Crystal, Symmetry, System, Method, Remark, Result
a-Al-Si-La-O (cation ratio Al:Si:La = 47:46:7), -, -, a learned potential, -, ρ 2.790 g/cm3; number density n 72.810 atoms/nm³; average coordination number of the cations 4.336
CaGeSeO₆, #163, at T = 300 K, DFT (r2SCAN), -, "κ_ph ∥ a 16 W/(m K); κ_L,b 16 W/(m K); lattice part of the thermal conductivity along c 6.5 W/(m K)"
a-Si-Al-O (cation ratio Si:Al = 76:24), -, -, r2SCAN+rVV10, a learned potential made the glass; the cells have voids, harmonic lattice specific heat C_V at 500 K 0.979 J/g·K; harmonic lattice specific heat C_V at 600 K 1.04 J/g·K
CsCl-type RhIn, Pm-3m, -1.5% biaxial strain in the (001) plane, DFT (r2SCAN), -, mass density 10.91 g/cm3; average nearest-neighbor distance 2.783 Å; shortest bond length from Rh to its first coordination sphere 2.783 Å; longest center-to-vertex distance in the Rh coordination polyhedron 2.783 Å; lattice strain perpendicular to the (001) planes 3.278 %
Sc₃ZnN, #176, -, DFT-PBEsol, -, bulk modulus B 85 GPa
Sr2PtGa3, P63/mmc, -, DFT (r2SCAN), -, "plasma frequency 3.61 eV; square root of the mean-square Fermi velocity 5.90 ×10⁵ m/s; bulk resistivity × electron mean free path 23.0 ×10⁻¹⁶ Ω m²; ħω_p,min 3.11 eV; ħω_p (max) 3.84 eV; ρ_0λ along the best axis 20.8 ×10⁻¹⁶ Ω m²"
Ni₃AgCuGa₃, #25, -, DFT (r2SCAN), -, mass density 8.889 g/cm3; average nearest-neighbor distance 2.456 Å; a-axis length 2.735 Å; lattice parameter b 7.365 Å; c-axis lattice parameter 5.163 Å; mean Ga-site bond distance (CN = 12) 2.657 Å
Tl₄Nd₃TmS₈, #166, -, r2SCAN+rVV10, 4f levels left out, hull distance 8 meV per atom; mass density 6.45 g/cm3; SOC-corrected formation energy -1.654 eV per atom
AgAuTe, #216, -, DFT (r2SCAN), -, Ag 4d projected DOS at the Fermi level (states/eV per Ag atom) 0.004; Au 5d projected DOS at the Fermi level (states/eV per Au atom) 0.032; Te 5s projected DOS at the Fermi level (states/eV per Te atom) 0.00; Te 5p projected DOS at the Fermi level (states/eV per Te atom) 0.10
PdAgAuBi, #216, -, DFT (r2SCAN), -, calculated fundamental gap including spin–orbit effects 0.00 eV
aluminum diboride, #191, -, DFT (r2SCAN), -, superconducting pairing gap 0.42 meV; relative variation of the superconducting energy gap Δ 99 %; London penetration depth λ_L 26 nm; superconducting coherence length 520 nm; phonon-enhanced Sommerfeld coefficient 1.2 mJ/(K² mol of formula units); D(E_F) including both spins 0.12 per eV per atom
Cu₃SiS₄, #31, -, DFT (r2SCAN), -, Im ε_inter at ħω = 3 eV 0.11; Im ε_inter at ħω = 5 eV 8.8
C₃₄H₂₈O₁₆, #2, -, r2SCAN+rVV10, -, C 2p electron count per atom (filled states) 2.5; VBM-referenced center of mass of the occupied C 2p partial DOS -5.86 eV; H 1s electron count per atom (filled states) 0.7; VBM-referenced center of mass of the occupied H 1s partial DOS -5.86 eV; O 2p electron count per atom (filled states) 4.3; VBM-referenced center of mass of the occupied O 2p partial DOS -4.64 eV
Rh₄Pt₅Cu, #123, -, DFT (r2SCAN), -, calculated fundamental gap including spin–orbit effects 0.00 eV
C₁₆Co₂F₂₄Se₈, #2, cell parameters taken from C₁₆Co₂F₂₄S₈, PBEsol+DMFT, -, max. long-lived d moment (PM state) 0.286 μB; instantaneous d-shell moment (maximum over sites) 1.355 μB
rhombohedral BiAlO3, R3c, -, DFT (r2SCAN), -, minimum aluminum–oxygen bond distance d_min 1.87 Å; minimum bismuth–oxygen bond distance d_min 2.29 Å
Sc₃MgIr₂, #123, -, DFT (r2SCAN), -, calculated band gap E_g 0.00 eV
Zn₈Se₇S, #216, "zinc-site iron, 16e position (0.62, 0.62, 0.62), grown under conditions most conducive to this defect", r2SCAN with HSE06 band edges, -, formation energy with the Fermi level at midgap 0.31 eV
CrMnBeAl, F-43m, -, DFT (r2SCAN), -, spin polarization at the Fermi level -97 %
Pt₃Cu, #123, cell parameters taken from Au₃Cu, DFT-PBEsol, -, intrinsic resistivity at 300 K 20.3 μΩ·cm
CeCo₂P₂, #139, -, DFT (r2SCAN), -, mass density 7.42 g/cm3; energy relative to the most stable decomposition products -40 meV per atom; E_coh per atom 5.06 eV per atom; density of states at the Fermi energy 0.20 per eV per atom
Lu₂PbAt₂, #164, -, hybrid DFT (HSE06), -, calculated band gap E_g 0.41 eV
YAgW2O8, P1, -, DFT (r2SCAN), -, calculated direct band gap 2.53 eV; calculated fundamental gap including spin–orbit effects 2.31 eV
EuMg₅, #216, -, hybrid DFT (HSE06), -, calculated band gap E_g 0.00 eV
Ni₅Sn, #65, -, vdW-DF-C09, -, electronic density of states near the Fermi level (within about 0.4 eV) 1.476 states/eV per atom
KVOF₄, #14, -, DFT (r2SCAN), -, hull distance 0.0 meV per atom; E_coh per atom 4.75 eV per atom; mass density 3.00 g/cm3
SmOCl, P4/nmm, holes, hybrid DFT (HSE06), -, thermopower at 900 K for a doping level of 1e+18 cm⁻³ 860 μV/K; thermopower at 900 K for a doping level of 1e+19 cm⁻³ 661 μV/K; thermopower at 900 K for a doping level of 1e+20 cm⁻³ 463 μV/K; thermopower at 900 K for a doping level of 1e+21 cm⁻³ 268 μV/K
MgPb₂ZnS₄, #82, -, WC, -, calculated band gap E_g 0.94 eV
MnPd, #123, at a pressure of 12 GPa, DFT-PBEsol, "not the ground state; doubtful: the average over energy may be far from the value at the Fermi level itself, and can even change the other way", electronic density of states near the Fermi level (within about 0.2 eV) 0.565 states/eV per atom
MgCu2SiS3Se, Cm, -, DFT (r2SCAN), -, electron effective mass m* 0.25 m0
HfSnO₄, #13, partner: Ag(111), r2SCAN+rVV10, -, W_ad on Ag(111) (r²SCAN+rVV10) 1.05 J/m²; r2SCAN+rVV10 wetting ratio with Ag(111) 0.45; interfacial energy γ with the silver (111) surface calculated using r2SCAN+rVV10 2.05 J/m²
La₃AuO₆, #10, -, DFT (r2SCAN), -, elastic constant C11 200 GPa; elastic constant C12 96.6 GPa; elastic constant C13 102 GPa; elastic constant C22 283 GPa; elastic constant C23 62.1 GPa; elastic constant C33 160 GPa